tetragonal lanthanum vanadate, La-site Na, 1/6 substitution
functional: DFT (PBEsol)
lattice constant a: 7.419 Å
lattice constant c: 6.509 Å
mean distance from the doped site to its 8 nearest neighbours: 2.547 Å
change in volume per atom: -0.023 %

Nb2Mn3Fe [C2]
functional: DFT (r2SCAN)
bulk modulus: 127 GPa

C24H26N4S2 [P-1]
functional: r²SCAN+rVV10
nearest neighbours (C–H): 1.08 Å
nearest neighbours (C–N): 1.31 Å
nearest neighbours (C–C): 1.38 Å
nearest neighbours (C–S): 1.72 Å

amorphous titanium-oxygen (33.3 at.% Ti and 66.7 at.% O), Ti-site Al, averaged over sites, E_F = E_VBM, chemical potentials from fcc Al and ω-phase Ti
functional: DFT (r2SCAN)
remark: the same calculation in HSE06 failed its lab check; a learned potential made the glass
formation energy (charge 0): 2.96 eV
formation energy (charge -1): 3.26 eV